First-principles data

When Sc<sub>6</sub>ZnS<sub>5</sub> in No. 12 is calculated with r2SCAN meta-GGA, the shear modulus μ is 61.6 GPa, the E is 152 GPa, the Poisson's ratio ν is 0.23, the theoretical density is 3.79 g/cm3, the bulk modulus −V(∂P/∂V) is 95.3 GPa and the universal anisotropy is 0.59. We ran r²SCAN+U on interstitial sulfur (S<sub>i</sub>) in Fe<sub>6</sub>Ba<sub>2</sub>O<sub>11</sub> in No. 58 and found that its binding energy of a single interstitial S atom is -1.42 eV, its ΔV<sub>rel</sub>(S_i) is 7.0 Å³ and its Δμ<sub>tot</sub> of the cell upon incorporation of a single S atom is 0.00 μ_B. When Mn<sub>4</sub>CaSr<sub>6</sub>O<sub>13</sub> in No. 4 is calculated with r²SCAN+U, the effective mass of holes at 2° to the c-axis is 13 m₀. When Nb12WO33 in C2 is calculated with G0W0@r²SCAN (with r²SCAN's spin-orbit coupling added), the computed E<sub>g</sub>^dir (G0W0+SOC) is 3.79 eV and the computed minimum direct gap minus fundamental gap from G0W0 with spin-orbit coupling is 0.18 eV. When Sr2CuZn2Sb3 in P63/mmc is calculated with r²SCAN+rVV10, the theoretical density is 5.79 g/cm3. We ran r²SCAN+rVV10 on the delafossite PtCoO<sub>2</sub>(01-12)/rhombohedral ScAlCO(10-11) interface and found that its shortest interatomic distance across the interface is 1.98 Å and its dipole-induced potential shift at the interface is 2.06 eV. We ran r2SCAN meta-GGA on Al4P3As in P-4m2 (-1% biaxial strain in the (001) plane) and found that its wavenumber of the lowest-lying optical phonon at the Brillouin zone centre (negative if imaginary) is 101.8 cm⁻¹. When C9H3I2NO2S in C2/c is calculated with r²SCAN+D3(BJ) (remark: doubtful), the average electron effective mass is 5.12 m₀. We ran r²SCAN+rVV10 on the tetragonal FeGa<sub>3</sub>(001)/tetragonal Rb<sub>2</sub>HgO<sub>2</sub>(001) interface and found that its ideal work of separation is 0.60 J m⁻², its shortest interatomic distance across the interface is 1.82 Å and its dipole-induced potential shift at the interface is 3.72 eV. We ran GW (G0W0@HSE06) on GeSe2 in I-42d (+2.4% biaxial strain in the (001) plane) and found that its computed electronic band gap is 3.37 eV. Measurements on unstrained GeSe2 (amorphous) find an optical gap of 2.18 eV (298 K, Tauc gap). We ran RS-DDH on CdPbMgO<sub>2</sub>ICl in No. 8 and found that its computed min. direct gap is 4.336 eV. When Sn5Te7 in P-3m1 is calculated with r²SCAN+rVV10, the elastic constant C<sub>11</sub> is 60.1 GPa, the elastic constant C<sub>12</sub> is 28.6 GPa, the elastic constant C<sub>13</sub> is 24.8 GPa, the elastic constant C<sub>33</sub> is 37.2 GPa and the elastic constant C<sub>14</sub> is 3.9 GPa. When Fm-3m Pd(100) on P-6m2 GaSe(0001) is calculated with r²SCAN+rVV10, the shortest interatomic distance across the interface is 2.44 Å and the dipole-induced potential shift at the interface is 0.651 eV. We ran r2SCAN meta-GGA on BeMgO<sub>2</sub> in No. 33 and found that its E<sub>hull</sub> is 103 meV/atom, its E<sub>coh</sub> is 5.67 eV/atom and its theoretical density is 3.00 g/cm3. When Ti3InC2 in P63/mmc is calculated with r2SCAN meta-GGA, the shear modulus μ is 122 GPa, the E is 293 GPa, the Poisson's ratio ν is 0.20, the theoretical density is 5.84 g/cm3, the bulk modulus −V(∂P/∂V) is 160 GPa and the universal anisotropy is 0.10. When Ga<sub>2</sub>SrSe<sub>2</sub>Te<sub>2</sub> in No. 66 is calculated with r2SCAN meta-GGA, the formation energy is -1.05 eV/atom.